{"compound": "BaTeWO6", "space_group": "P3", "method": "HSE06+BSE", "lowest direct exciton binding energy [eV]": 1.162, "energy of the lowest optically active exciton [eV]": 3.517, "n_BSE(589 nm)": 2.248}
{"compound": "thortveitite-type Sc2Ge2O7", "space_group": "C2/m", "system": "biaxially strained by -1.5% in the (100) plane", "method": "HSE06+BSE", "lowest direct exciton binding energy [eV]": 0.857, "energy of the lowest optically active exciton [eV]": 5.571, "n_BSE(589 nm)": 1.961, "observed": "unstrained Sc2Ge2O7 (C2/m): refractive index = 1.847"}
{"compound": "SnHfSi2O8", "space_group": "C2/m", "system": "on the lattice of SnGeSi2O8", "method": "HSE06+BSE", "lowest direct exciton binding energy [eV]": 0.452, "n_BSE(589 nm)": 1.963}
{"compound": "dehydroxylated pyrophyllite (Al2Si4O11)", "space_group": "P-1", "method": "G0W0+BSE", "lowest direct exciton binding energy [eV]": 1.336, "energy of the lowest optically active exciton [eV]": 6.102, "n_BSE(589 nm)": 1.550}
{"compound": "bcc Ar", "space_group": "Im-3m", "method": "G0W0+BSE", "lowest direct exciton binding energy [eV]": 2.567, "energy of the lowest optically active exciton [eV]": 10.84, "n_BSE(589 nm)": 1.307, "observed": "Ar (solid, Fm-3m): exciton binding energy = 2.1 eV (Frenkel exciton, gap minus lowest exciton energy), refractive index = 1.29 (at 488 nm, 60 K)"}
{"compound": "NaNO3", "space_group": "Pmmn", "method": "HSE06+BSE", "lowest direct exciton binding energy [eV]": 4.324}
{"compound": "NaGaGeO4", "space_group": "I-4", "method": "HSE06+BSE", "lowest direct exciton binding energy [eV]": 0.829, "energy of the lowest optically active exciton [eV]": 4.520, "n_BSE(589 nm)": 1.758}
{"compound": "AlTaO4", "space_group": "F-43m", "system": "on the lattice of AlVO4", "method": "G0W0+BSE", "lowest direct exciton binding energy [eV]": 1.623, "energy of the lowest optically active exciton [eV]": 6.610, "n_BSE(589 nm)": 1.555}
{"compound": "corundum-type Mg4Ta2O9", "space_group": "P-3c1", "system": "biaxially strained by +1.5% in the (0001) plane", "method": "HSE06+BSE", "lowest direct exciton binding energy [eV]": 0.989, "energy of the lowest optically active exciton [eV]": 5.016, "n_BSE(589 nm)": 1.998}
{"compound": "K2NaZrOF5", "space_group": "I4mm", "method": "HSE06+BSE", "lowest direct exciton binding energy [eV]": 3.332, "energy of the lowest optically active exciton [eV]": 5.438, "n_BSE(589 nm)": 1.557}
{"compound": "SrZrAs2O8", "space_group": "C2/m", "system": "at 4 GPa", "method": "HSE06+BSE", "lowest direct exciton binding energy [eV]": 0.873, "energy of the lowest optically active exciton [eV]": 4.755, "n_BSE(589 nm)": 1.914}
{"compound": "Na2YScS4", "space_group": "P-3m1", "method": "G0W0+BSE", "lowest direct exciton binding energy [eV]": 0.519, "energy of the lowest optically active exciton [eV]": 3.625, "n_BSE(589 nm)": 2.387}
{"compound": "Fr2KScI6", "space_group": "Fm-3m", "method": "HSE06+BSE", "lowest direct exciton binding energy [eV]": 1.371, "energy of the lowest optically active exciton [eV]": 2.589}
{"compound": "LaSeO3F", "space_group": "P-1", "method": "G0W0+BSE", "remark": "doubtful", "lowest direct exciton binding energy [eV]": 1.647, "energy of the lowest optically active exciton [eV]": 5.479, "n_BSE(589 nm)": 1.718}
{"compound": "C14H24Ge2", "space_group": "C2/m", "method": "HSE06+BSE", "lowest direct exciton binding energy [eV]": 2.421, "n_BSE(589 nm)": 1.747}
{"compound": "RbGaH4", "space_group": "F-43m", "method": "HSE06+BSE", "lowest direct exciton binding energy [eV]": 1.307, "energy of the lowest optically active exciton [eV]": 5.092, "n_BSE(589 nm)": 1.842}
{"compound": "NaTaF6", "space_group": "R-3m", "method": "HSE06+BSE", "lowest direct exciton binding energy [eV]": 4.203, "energy of the lowest optically active exciton [eV]": 4.641, "R at 589 nm [%]": 3.992, "index of refraction at 589 nm": 1.499}
{"compound": "CsNaLiF3", "space_group": "I4mm", "method": "HSE06+BSE", "lowest direct exciton binding energy [eV]": 1.681, "energy of the lowest optically active exciton [eV]": 6.900, "n_BSE(589 nm)": 1.582}
{"compound": "Kr", "space_group": "Fm-3m", "system": "under 4 GPa", "method": "HSE06+BSE", "lowest direct exciton binding energy [eV]": 0.970, "energy of the lowest optically active exciton [eV]": 8.052, "threshold energy for strong absorption (10 per micrometer) [eV]": 7.808, "R at 589 nm [%]": 6.541, "index of refraction at 589 nm": 1.687, "index of refraction at 193 nm": 2.008, "observed": "Kr (fcc, Fm-3m) at ambient pressure: exciton binding energy = 1.53 eV (Wannier series Rydberg, fitted for n >= 2); Kr (solid, Fm-3m) at ambient pressure: refractive index = 1.346 (at 546.1 nm, solid at the triple point)"}
{"compound": "BaSiF6", "space_group": "Fm-3m", "method": "HSE06+BSE", "lowest direct exciton binding energy [eV]": 2.041, "n_BSE(589 nm)": 1.384}